DFT results

Formula	Symmetry	Case	Theory	Remark	Result	observed
hexagonal AlAuTi(11-20)	P6<sub>3</sub>/mmc	4.4 Å slab	PBEsol+DMFT	-	Sommerfeld coefficient γ 13.068 mJ/(mol K²)	-
monoclinic PdPrKO<sub>3</sub>	C2/m	-	r2SCAN meta-GGA	-	constant-volume heat capacity at 50 K 28.2 J/(mol K); constant-volume heat capacity at 100 K 67.8 J/(mol K); constant-volume heat capacity at 200 K 109.8 J/(mol K); constant-volume heat capacity at 298 K 127.2 J/(mol K); constant-volume heat capacity at 600 K 142.8 J/(mol K); constant-volume heat capacity at 1000 K 147.0 J/(mol K)	-
PdP4	P21/c	-	r2SCAN meta-GGA	-	cohesive energy E<sub>c</sub> 3.78 eV/atom; DOS(E<sub>F</sub>) 0.47 per eV per atom; Sommerfeld constant without mass enhancement 5.60 mJ/(mol K²); density 4.50 g cm⁻³	-
orthorhombic Sc<sub>4</sub>LaSe<sub>6</sub>	Cmcm	-	r2SCAN meta-GGA	-	ΔE<sub>hull</sub> 18 meV atom⁻¹; cohesive energy E<sub>c</sub> 5.19 eV/atom; DOS(E<sub>F</sub>) 0.41 per eV per atom; Sommerfeld constant without mass enhancement 10.6 mJ/(mol K²); density 5.27 g cm⁻³	-
MgPt2Ni	Cmmm	+4.5% shear strain between [010] and [100]	PBEsol+DMFT	-	Sommerfeld coefficient γ 16.164 mJ/(mol K²)	-
monoclinic Ca<sub>6</sub>Se<sub>5</sub>	C2/m	-	r2SCAN+rVV10	-	S<sub>vib</sub>(50 K) 36 J/(mol K); S<sub>vib</sub>(100 K) 130 J/(mol K); S<sub>vib</sub>(200 K) 283 J/(mol K); S<sub>vib</sub>(298 K) 385 J/(mol K); S<sub>vib</sub>(600 K) 572 J/(mol K); S<sub>vib</sub>(1000 K) 711 J/(mol K)	-
tetragonal Al<sub>2</sub>PtIrCo<sub>2</sub>Ti<sub>2</sub>	P-4m2	-	r2SCAN meta-GGA	-	ΔE<sub>hull</sub> 0.0 meV atom⁻¹; cohesive energy E<sub>c</sub> 5.74 eV/atom; DOS(E<sub>F</sub>) 0.35 per eV per atom; Sommerfeld constant without mass enhancement 6.48 mJ/(mol K²); density 9.92 g cm⁻³; E<sub>form</sub> (SOC) -0.889 eV/atom	-
CaLa2Mg9	R-3m	-	r2SCAN meta-GGA	-	ΔE<sub>hull</sub> 54 meV atom⁻¹; cohesive energy E<sub>c</sub> 2.20 eV/atom; DOS(E<sub>F</sub>) 0.74 per eV per atom; Sommerfeld constant without mass enhancement 21.0 mJ/(mol K²); density 2.70 g cm⁻³	-
tetragonal AuV<sub>8</sub>	I4/mmm	-	PBEsol+DMFT	-	Sommerfeld coefficient γ 27.657 mJ/(mol K²)	-
hexagonal GaMoVC	P6<sub>3</sub>mc	-	r2SCAN meta-GGA	-	ΔE<sub>hull</sub> 32 meV atom⁻¹; cohesive energy E<sub>c</sub> 5.56 eV/atom; DOS(E<sub>F</sub>) 0.43 per eV per atom; Sommerfeld constant without mass enhancement 4.08 mJ/(mol K²); density 7.59 g cm⁻³	-
tetragonal SnAuCu<sub>2</sub>Se<sub>4</sub>	I-42m	-	r2SCAN meta-GGA	-	ΔE<sub>hull</sub> 55 meV atom⁻¹; cohesive energy E<sub>c</sub> 3.32 eV/atom; DOS(E<sub>F</sub>) 0.51 per eV per atom; Sommerfeld constant without mass enhancement 9.52 mJ/(mol K²); density 6.64 g cm⁻³; E<sub>form</sub> (SOC) -0.246 eV/atom	-
rhombohedral La<sub>6</sub>SbO<sub>12</sub>	R-3	-	r2SCAN meta-GGA	-	ΔE<sub>hull</sub> 49 meV atom⁻¹; cohesive energy E<sub>c</sub> 6.41 eV/atom; DOS(E<sub>F</sub>) 0.58 per eV per atom; Sommerfeld constant without mass enhancement 25.8 mJ/(mol K²); density 6.20 g cm⁻³; E<sub>form</sub> (SOC) -3.244 eV/atom	-
monoclinic Al<sub>4</sub>GeO<sub>8</sub>	C2/m	-	r2SCAN meta-GGA	-	constant-volume heat capacity at 50 K 9 J/(mol K); constant-volume heat capacity at 100 K 48 J/(mol K); constant-volume heat capacity at 200 K 144 J/(mol K); constant-volume heat capacity at 298 K 208 J/(mol K); constant-volume heat capacity at 600 K 285 J/(mol K); constant-volume heat capacity at 1000 K 309 J/(mol K)	-
orthorhombic NbTaSe<sub>3</sub>	Ama2	-	r2SCAN+rVV10	-	ΔE<sub>hull</sub> 81 meV atom⁻¹; cohesive energy E<sub>c</sub> 5.53 eV/atom; DOS(E<sub>F</sub>) 0.23 per eV per atom; Sommerfeld constant without mass enhancement 2.65 mJ/(mol K²); density 7.90 g cm⁻³; E<sub>form</sub> (SOC) -0.881 eV/atom	-
cubic TbPo	Fm-3m	-	r2SCAN+rVV10	4f levels left out	ΔE<sub>hull</sub> 66 meV atom⁻¹; DOS(E<sub>F</sub>) 0.63 per eV per atom; Sommerfeld constant without mass enhancement 2.96 mJ/(mol K²); density 9.79 g cm⁻³; E<sub>form</sub> (SOC) -1.048 eV/atom	-
trigonal ZnBaOSe	P3m1	-	r2SCAN meta-GGA	-	S<sub>vib</sub>(50 K) 21.6 J/(mol K); S<sub>vib</sub>(100 K) 56.0 J/(mol K); S<sub>vib</sub>(200 K) 107.2 J/(mol K); S<sub>vib</sub>(298 K) 142.4 J/(mol K); S<sub>vib</sub>(600 K) 208.8 J/(mol K); S<sub>vib</sub>(1000 K) 259.2 J/(mol K)	-
CaLaAl	R-3m	-	r2SCAN meta-GGA	-	ΔE<sub>hull</sub> 56 meV atom⁻¹; cohesive energy E<sub>c</sub> 3.47 eV/atom; DOS(E<sub>F</sub>) 0.15 per eV per atom; Sommerfeld constant without mass enhancement 1.02 mJ/(mol K²); density 3.66 g cm⁻³	-
cubic GaIr<sub>7</sub>	Fm-3m	-	r2SCAN meta-GGA	-	ΔE<sub>hull</sub> 20 meV atom⁻¹; cohesive energy E<sub>c</sub> 6.68 eV/atom; DOS(E<sub>F</sub>) 0.70 per eV per atom; Sommerfeld constant without mass enhancement 13.20 mJ/(mol K²); density 20.71 g cm⁻³; E<sub>form</sub> (SOC) -0.097 eV/atom	-
monoclinic Ti<sub>3</sub>Se<sub>4</sub>	C2/m	-	PBEsol+DMFT	-	Sommerfeld coefficient γ 23.632 mJ/(mol K²)	-
cubic Fe<sub>3</sub>Mn<sub>5</sub>Nb<sub>8</sub>	Pm-3m	-	PBEsol+DMFT	-	Sommerfeld coefficient γ 70.66 mJ/(mol K²)	-
triclinic In<sub>6</sub>Au<sub>12</sub>Ag	P-1	-	r2SCAN meta-GGA	-	ΔE<sub>hull</sub> 45 meV atom⁻¹; cohesive energy E<sub>c</sub> 3.21 eV/atom; DOS(E<sub>F</sub>) 0.33 per eV per atom; Sommerfeld constant without mass enhancement 14.6 mJ/(mol K²); density 13.82 g cm⁻³; E<sub>form</sub> (SOC) -0.144 eV/atom	-
cubic IrF<sub>3</sub> (iridium(III) fluoride)	Fd-3m	-	r2SCAN meta-GGA	-	constant-volume heat capacity at 50 K 17.2 J/(mol K); constant-volume heat capacity at 100 K 37.2 J/(mol K); constant-volume heat capacity at 200 K 64.8 J/(mol K); constant-volume heat capacity at 298 K 79.2 J/(mol K); constant-volume heat capacity at 600 K 93.6 J/(mol K); constant-volume heat capacity at 1000 K 97.6 J/(mol K)	-
monoclinic Ta<sub>2</sub>CoZn<sub>2</sub>O<sub>8</sub>	C2/c	-	r2SCAN, quasi-harmonic to first order, at constant pressure, with the electrons' part, if any	-	heat capacity at constant pressure at 300 K (r2SCAN) 250 J/(mol K)	-
A15 Nb<sub>3</sub>Si	-	-	r2SCAN, harmonic	-	upper bound over lower bound of the lowest forbidden phonon frequency range (DFT-r2SCAN, 1 if there is none) 1.17; zero-point energy (r2SCAN) 32.2 meV atom⁻¹; vib. entropy (298 K, r2SCAN) 128.8 J/(mol K)	-
Sc4Pd3Ge	R-3m	-	r2SCAN meta-GGA	-	ΔE<sub>hull</sub> 42 meV atom⁻¹; cohesive energy E<sub>c</sub> 4.91 eV/atom; DOS(E<sub>F</sub>) 0.64 per eV per atom; Sommerfeld constant without mass enhancement 12.08 mJ/(mol K²); density 6.56 g cm⁻³	-
Rb2W3O9(TeO3)	P31c	-	r2SCAN meta-GGA	-	constant-volume heat capacity at 50 K 94 J/(mol K); constant-volume heat capacity at 100 K 176 J/(mol K); constant-volume heat capacity at 200 K 284 J/(mol K); constant-volume heat capacity at 298 K 344 J/(mol K); constant-volume heat capacity at 600 K 412 J/(mol K); constant-volume heat capacity at 1000 K 434 J/(mol K)	-
tetragonal MgLaSi<sub>2</sub>	I4<sub>1</sub>/amd	-	r2SCAN meta-GGA	-	ΔE<sub>hull</sub> 0.0 meV atom⁻¹; cohesive energy E<sub>c</sub> 4.37 eV/atom; DOS(E<sub>F</sub>) 0.22 per eV per atom; Sommerfeld constant without mass enhancement 2.04 mJ/(mol K²); density 4.21 g cm⁻³	-
orthorhombic Al<sub>10</sub>Pd<sub>2</sub>Sr	Cmcm	-	r2SCAN meta-GGA	-	ΔE<sub>hull</sub> 31 meV atom⁻¹; cohesive energy E<sub>c</sub> 3.92 eV/atom; DOS(E<sub>F</sub>) 0.36 per eV per atom; Sommerfeld constant without mass enhancement 11.2 mJ/(mol K²); density 4.27 g cm⁻³	-
K4CdP2	R-3m	-	r2SCAN+rVV10	-	S<sub>vib</sub>(50 K) 49.0 J/(mol K); S<sub>vib</sub>(100 K) 124.6 J/(mol K); S<sub>vib</sub>(200 K) 227.5 J/(mol K); S<sub>vib</sub>(298 K) 292.6 J/(mol K); S<sub>vib</sub>(600 K) 412.3 J/(mol K); S<sub>vib</sub>(1000 K) 500.5 J/(mol K)	-
a-Se<sub>0.74</sub>Ge<sub>0.17</sub>Te<sub>0.09</sub>	-	-	r2SCAN+rVV10	a learned potential made the glass	vibrational entropy at 300 K 5.14 k_B per atom; E<sub>ZPE</sub> 25.9 meV atom⁻¹	-
tetragonal Al<sub>4</sub>ZnAu<sub>3</sub>Sr<sub>2</sub>	P-4m2	-	r2SCAN meta-GGA	-	ΔE<sub>hull</sub> 0.0 meV atom⁻¹; cohesive energy E<sub>c</sub> 3.58 eV/atom; DOS(E<sub>F</sub>) 0.41 per eV per atom; Sommerfeld constant without mass enhancement 9.6 mJ/(mol K²); density 7.41 g cm⁻³; E<sub>form</sub> (SOC) -0.633 eV/atom	-
monoclinic In<sub>2</sub>Au	P2<sub>1</sub>/m	-	r2SCAN meta-GGA	-	ΔE<sub>hull</sub> 114 meV atom⁻¹; cohesive energy E<sub>c</sub> 2.94 eV/atom; DOS(E<sub>F</sub>) 0.38 per eV per atom; Sommerfeld constant without mass enhancement 2.73 mJ/(mol K²); density 10.5 g cm⁻³; E<sub>form</sub> (SOC) -0.206 eV/atom	In2Au (Fm-3m): Sommerfeld coefficient 3.15 mJ/(mol K²), density 10.3 g/cm³, formation enthalpy -18 kcal/mol (298.15 K)